Q: What does HSE06 give for Mo2WNi3P3 in No. 38?
A: The unit cell volume is 215.8 Å³ and the number of atoms in the cell is 18.

Q: What does LDA give for Tl2HSBr in No. 99?
A: The unit cell volume (Z = 1) is 115.8 Å³.

Task: estimate the BEEF-vdW result for spinel Na2MoO4.
Answer: unit cell volume 791.3 Å³, number of formula units Z 8 and volume per atom 14.13 Å³

Task: estimate the r2SCAN result for Ra3Hg2 in P4/mbm.
Answer: unit cell volume 457.9 Å³ and number of formula units Z 2

Task: estimate the PBEsol result for AlIn5SbAs5 in P1.
Answer: unit cell volume 343.8 Å³, number of formula units Z 1 and volume per atom 28.65 Å³

Task: estimate the PBEsol result for Ge6SiO8 in No. 216.
Answer: unit cell volume 950.1 Å³, number of atoms in the cell 60 and volume per atom 15.84 Å³

Task: estimate the r2SCAN result for LaScGe3 in No. 194.
Answer: unit cell volume (Z = 2) 222.9 Å³

Task: estimate the r²SCAN+rVV10 result for Rb2MgPaSe4 in P2/m.
Answer: unit cell volume 237.5 Å³ and number of formula units Z 1

Q: What does r2SCAN give for NaGaO2 in No. 166?
A: The unit cell volume (hexagonal axes, Z = 3) is 122.4 Å³.

Task: estimate the r²SCAN+rVV10 result for Tl2Sr3Br8 in No. 12.
Answer: unit cell volume (26 atoms) 1037 Å³ and volume per atom 39.88 Å³

Q: What does r2SCAN give for Ni8PtGe2 in No. 71?
A: The unit cell volume (22 atoms) is 260.0 Å³.

Task: estimate the rev-vdW-DF2 result for B2 RhAl.
Answer: unit cell volume (Z = 1) 26.69 Å³

Task: estimate the r²SCAN+U+rVV10 result for K2Mn3I8 in No. 166.
Answer: unit cell volume (hexagonal axes) 1516 Å³ and number of atoms in the cell 39

Task: estimate the r2SCAN result for Ir5In2Sn5 in No. 107.
Answer: unit cell volume (Z = 2) 477.8 Å³

Task: estimate the N12 result for SrRuTeO6 in No. 162.
Answer: unit cell volume (Z = 2) 258.0 Å³ and volume per atom 14.33 Å³

Task: estimate the MACE-MPA-0 (machine-learned potential) result for TlGaAl3O8 in No. 8.
Answer: unit cell volume (26 atoms) 282.0 Å³ and volume per atom 10.85 Å³